Formula; Symmetry; System; Functional; Remark; Result
Sr2AuAl7; P-4m2, no. 115; -; PBEsol; -; "lowest Γ-point phonon frequency excluding acoustic modes (imaginary reported as negative) 41.54 cm⁻¹; e-ph resistivity at 300 K (I ∥ ab) 13.72 μΩ cm; phonon-limited resistivity along the c axis at 300 K 91.03 μΩ cm; e-ph coupling constant 0.241; mean free path le of conduction electrons at 300 K 12.60 nm"
Sr3WO6; R-3, no. 148; -; r2SCANh; -; formation energy per atom -2.96 eV/atom
PtAu3; I4/mmm, no. 139; -; r2SCAN; -; "unscreened Drude ħω_p 6.91 eV; smallest eigenvalue of the unscreened plasma frequency tensor 6.66 eV; energy of the lowest plasmon mode 23.10 eV; localized surface plasmon resonance quality factor −ε1/ε2 at 633 nm 0.39; solar absorptance at zero transmittance 33 %; visible light transmission (VLT) through a 10 nm film 27 %"
Al3ScO6; R-3, no. 148; -; MACE-MPA-0 (machine-learned potential); -; formation energy per atom -3.09 eV/atom
Pt8In2P; P4/mmm, no. 123; -; r2SCAN; -; ρλ figure of merit along the worst transport axis 31.8 ×10⁻¹⁶ Ω m²
ZrGeTeSe3; Cmc21, no. 36; -; r2SCAN+SOC; The undoped crystal's own electrons and holes change the coefficient by 10 μV/K or more up to 10¹⁸ per cm³ at 600 K and up to 10¹⁹ at 900 K, and the second set's often at heavier doping and lower temperature too. Those values hang on the gap, and on giving electrons and holes the same relaxation time. r2SCAN usually makes a gap too narrow. HSE06 gives these bands a gap of 0.86 eV; "a-axis Seebeck coefficient αa (undoped, T = 300 K) -522 μV/K; a-axis Seebeck coefficient αa (undoped, T = 600 K) -280 μV/K; a-axis Seebeck coefficient αa (undoped, T = 900 K) -185 μV/K; thermopower S (undoped, b direction, 300 K) 215 μV/K; thermopower S (undoped, b direction, 600 K) 153 μV/K; thermopower S (undoped, b direction, 900 K) 139 μV/K"
GeH3Cl; Cmc21, no. 36; -; rev-vdW-DF2; -; formation energy per atom -0.21 eV/atom
NbP; I41md, no. 109; -; r2SCAN; -; "Nb-projected ⟨ωph⟩ 213 cm⁻¹; P-projected ⟨ωph⟩ 333 cm⁻¹"
In5AlP5Sb; Pmm2; -; HSE06; -; theoretical electronic band gap 0.97 eV
MgCd2Se3; C2; -; r2SCAN; -; "mean Cd–neighbor distance (4 nearest neighbors) 2.687 angstrom; mean Mg–neighbor distance (4 nearest neighbors) 2.606 angstrom"
Co2FeSn3; Cmmm, no. 65; -; r2SCAN; "not the ground state; doubtful: it relaxed to a cell whose proportions differ from the given one's by over 8%"; magnetic moment 0.71 μB/atom
ScPd/SiGe(001) metal-semiconductor junction; -; -; r2SCAN; -; γ_int 0.33 J/m^2
Mg8Ir2Au; C2/m, no. 12; (112) slab, terminated by Mg over Mg6Ir2Au; r2SCAN; -; workfunction 3.93 eV
K5LiAs2; P63/mmc; -; r2SCAN+rVV10; -; "m* of holes parallel to the (001) plane 2.9 m₀; hole effective mass along the c axis 21 m₀"
Y9Mg3C2; P-3m1, no. 164; -; r2SCAN; -; number of electrons outside the atoms per formula unit 0.65
C15H11F3N2O2Pd; Cc, no. 9; -; r2SCAN+rVV10; -; average electron effective mass 2.80 m₀
IrPTe; P21/c; -; r2SCAN; -; "mean Ir on-site force constant 297 N/m; mean P on-site force constant 237 N/m; mean Te on-site force constant 217 N/m"
La2ScGe2; Immm, no. 71; -; r2SCAN; -; "abs(CQ) for Sc 18.5 MHz; highest Sc NQR frequency 3.93 MHz; EFG Vzz (Ge) 12.2 ×10²¹ V/m²; (Vxx − Vyy)/Vzz at the Ge site 0.52; abs(CQ) for Ge 57.6 MHz; highest Ge NQR frequency 9.39 MHz"
ZnLaSn; P4/nmm; on the lattice of MgLaSn; PBEsol; -; (ρλ)_c 29.67 10⁻¹⁶ Ω m²
Pt8Al21; I41/a, no. 88; (110) slab, terminated by Al (out of 3 Al) over Al, PtAl and Al; r2SCAN; -; workfunction 4.32 eV
RbAgB2Br8; R-3, no. 148; -; r2SCAN+rVV10; -; "occupation n_4p per Rb atom 6.0; band center ε_4p − E_VBM of occupied Rb states -9.61 eV; occupation n_4d per Ag atom 9.9; band center ε_4d − E_VBM of occupied Ag states -2.02 eV; occupation n_2p per B atom 2.2; occupation n_4p per Br atom 5.2"
Cs3Cd2PaO6; P-3m1, no. 164; -; r2SCAN; -; "occupation n_5p per Cs atom 5.9; band center ε_5p − E_VBM of occupied Cs states -8.02 eV; occupation n_4d per Cd atom 9.9; band center ε_4d − E_VBM of occupied Cd states -7.31 eV; occupation n_6d per Pa atom 1.7; band center ε_6d − E_VBM of occupied Pa states -2.62 eV"
BiCuS2; Pnma; -; r2SCAN+SOC; The undoped crystal's own electrons and holes change the coefficient by 10 μV/K or more up to 10¹⁹ per cm³ at 600 K and up to 10²⁰ at 900 K, and the second set's often at heavier doping and lower temperature too. Those values, of which some even have their sign reversed, hang on the gap, and on giving electrons and holes the same relaxation time. r2SCAN usually makes a gap too narrow; "Seebeck tensor component Scc at 300 K without doping -733 μV/K; Seebeck tensor component Scc at 600 K without doping -342 μV/K; Seebeck tensor component Scc at 900 K without doping -187 μV/K"
BaGa2O3S; Imm2; -; r2SCAN; -; static dielectric constant ε0 11.8
SrInSe2; P4/mmm; -; r2SCAN+rVV10; -; compression modulus 51 GPa
CuAuCl4; C2/c, no. 15; -; r2SCAN+rVV10; -; "density of states effective mass for electrons 6.3 m₀; Nc at 300 K 4e+20 cm⁻³; ΔE to next CB 0.00 eV; effective mass (holes) 4.4 m₀; density of states effective mass of holes 6.7 m₀; Nv at 300 K 4.4e+20 cm⁻³"
KTa2Cl11; P-1, no. 2; -; r2SCAN+rVV10; -; "Ta–Cl nearest-neighbor distance 2.26 angstrom; K–Cl nearest-neighbor distance 3.16 angstrom"
Na3Li3Ge2; P63/mcm, no. 193; -; r2SCAN; -; cell volume per atom 20.3 Å³ per atom
SrMgPd4Sb2; R-3m; -; r2SCAN; -; "average partial charge on strontium by Bader partitioning 1.43 e; average partial charge on magnesium by Bader partitioning 1.61 e; average partial charge on palladium by Bader partitioning -0.76 e; average partial charge on antimony by Bader partitioning -0.01 e"
Li6Ho(BO3)3; P21/c, no. 14; N on the O site (NO), site 4e at 0.35 0.69 0.16; HSE06; 4f levels left out; "(+1/0) donor level above the valence band 0.75 eV; donor ionization energy (+1/0) 5.84 eV; acceptor ionization energy (0/−1) 2.39 eV; (0/−1) acceptor level below the conduction band 4.20 eV"
Hf4ZnGaN2; P-6m2, no. 187; -; PBEsol; -; cell volume per atom 15.1 Å³ per atom
SrIrZn3; P4/nmm; -; r2SCAN; -; "orbital-resolved DOS at EF for Sr 4d (eV⁻¹ per Sr atom) 0.53; orbital-resolved DOS at EF for Ir 5d (eV⁻¹ per Ir atom) 0.28; orbital-resolved DOS at EF for Zn 3d (eV⁻¹ per Zn atom) 0.009"